Formula	Symmetry	Functional	Result
Ti2Pd2In	P4/mbm, no. 127	r2SCAN meta-GGA	cell volume V (10 atoms) 169.4 Å³
wolframite-type MgWO4	P2/c, no. 13	PET-OMat-S (machine-learned potential)	cell volume 137.4 Å³; number of formula units Z 2
InGaSe2	P3m1, no. 156	DFT-LDA	cell volume 209.5 Å³; number of formula units Z 2
NiPd2Be3	P-3m1, no. 164	r2SCAN meta-GGA	volume of the conventional unit cell 62.16 Å³; number of formula units Z 1